First-principles data

CdZnO2 in I4_1/amd
functional: SevenNet-0 (machine-learned potential)
volume: 12.0 Å³ per atom

Pnma YFeO3(001) on Pm-3m SrTiO3(110)
functional: r2SCAN+rVV10
ideal work of separation (W_sep): 2.91 J/m^2
shortest nearest-neighbour distance across the interface: 1.90 Å
interfacial dipole energy: -0.0602 eV

NiAsF in P2_1
functional: DFT (r2SCAN)
maximum local spin magnetic moment μ_spin within a sphere: 1.15 μ_B

Cd6S5Se in C222
functional: DFT (r2SCAN)
me*: 0.14 m_0